Simulation summary

1. chromium(III) fluoride (CrF3) in R-3c, No. 167: r2SCAN+U phonon entropy at 50 K 3.2 J/(mol K), phonon entropy at 100 K 16.0 J/(mol K), phonon entropy at 200 K 48.4 J/(mol K), phonon entropy at 298 K 76.8 J/(mol K), phonon entropy at 600 K 138.0 J/(mol K), phonon entropy at 1000 K 186.8 J/(mol K) [observed: standard entropy 22.44 cal/(mol K) (298 K)]
2. Al$_2$GaN$_2$As in P2$_1$, No. 4: PET-OMAD-S (machine-learned potential) lowest ω$_{opt}$(Γ) (< 0 if imaginary) 113.5 cm^-1, α$_V$/3 (300 K) 4.285 ×10⁻⁶ K⁻¹, mode-averaged Grüneisen parameter at T = 300 K 0.762, heat capacity C$_p$ at 300 K 114.24 J/(mol K), entropy (298.15 K) 109.44 J/(mol K)
3. Ga$_2$La$_5$P in Pnma, No. 62: r2SCAN E above hull 53 meV/atom, cohesive energy 4.37 eV per atom, total density of states (TDOS) at E$_F$ 0.73 per eV per atom, band-structure Sommerfeld coefficient γ$_{band}$ 13.68 mJ/(mol K²), crystallographic density D$_x$ 6.01 g/cm3
4. T2-phase Nb$_5$GeB$_2$: r2SCAN E above hull 0.0 meV/atom, cohesive energy 6.73 eV per atom, total density of states (TDOS) at E$_F$ 0.37 per eV per atom, band-structure Sommerfeld coefficient γ$_{band}$ 7.04 mJ/(mol K²), crystallographic density D$_x$ 8.04 g/cm3
5. glassy Ge$_7$Sb$_{25}$Se$_{68}$: r2SCAN+rVV10 (remark: a learned potential made the glass) phonon contribution to the entropy at 300 K 5.27 k_B per atom, E$_{ZPE}$ 23.6 meV/atom
6. Fe4HfSi3 in P4/mmm: PBEsol+DMFT linear specific heat coefficient γ 7.560 mJ/(mol K²)
7. ZnPtTiMg in F-43m, No. 216: r2SCAN E above hull 27 meV/atom, cohesive energy 4.02 eV per atom, total density of states (TDOS) at E$_F$ 0.48 per eV per atom, band-structure Sommerfeld coefficient γ$_{band}$ 4.56 mJ/(mol K²), crystallographic density D$_x$ 8.90 g/cm3, energy of formation including the spin-orbit interaction -0.625 eV per atom
8. SbB$_2$O$_4$F in P3$_2$, No. 145: r2SCAN phonon entropy at 50 K 8.0 J/(mol K), phonon entropy at 100 K 29.6 J/(mol K), phonon entropy at 200 K 74.4 J/(mol K), phonon entropy at 298 K 114.4 J/(mol K), phonon entropy at 600 K 215.2 J/(mol K), phonon entropy at 1000 K 306.4 J/(mol K)
9. WNbO$_4$ in P2/m, No. 10: PBEsol+DMFT linear specific heat coefficient γ 6.504 mJ/(mol K²)
10. YMg3Co8 in R3m: r2SCAN E above hull 28 meV/atom, cohesive energy 3.95 eV per atom, total density of states (TDOS) at E$_F$ 0.78 per eV per atom, band-structure Sommerfeld coefficient γ$_{band}$ 22.2 mJ/(mol K²), crystallographic density D$_x$ 6.30 g/cm3
11. Ni2Pd2Pt in Immm: r2SCAN E above hull 28 meV/atom, cohesive energy 4.68 eV per atom, total density of states (TDOS) at E$_F$ 1.07 per eV per atom, band-structure Sommerfeld coefficient γ$_{band}$ 12.55 mJ/(mol K²), crystallographic density D$_x$ 12.98 g/cm3, energy of formation including the spin-orbit interaction -0.036 eV per atom
12. Ni$_4$YP$_2$ in P4$_2$/mnm, No. 136, (001)-oriented surface, t$_{film}$ = 5.3 Å: PBEsol+DMFT linear specific heat coefficient γ 22.638 mJ/(mol K²)